Crystal; Symmetry; Functional; Conventional cell volume [Å³]; Number of formula units Z
Hf4AlC3; P63/mmc; PET-OMAD-S (machine-learned potential); 229.6; 2